| Crystal | Symmetry | Method | Result |
|---|---|---|---|
| Y4InSe3 | I4/mmm | r2SCAN+rVV10 | cell volume V 404.0 Å³; number of formula units Z 2 |
| Li$_{8}$Sn | I4/mmm | mBEEF | cell volume V 324.2 Å³; number of atoms in the cell 18 |
| Sc$_{4}$Se$_{3}$S | Cmmm | r2SCAN+rVV10 | cell volume V 312.2 Å³; number of formula units Z 2 |
| PbCuO$_{2}$ | Imma | DFT (r2SCAN) | cell volume V (Z = 4) 226.7 Å³ |